First-principles data

Tl₂ThSe₃ (P2₁/m, monoclinic); HSE; calculated band-gap energy 2.0 eV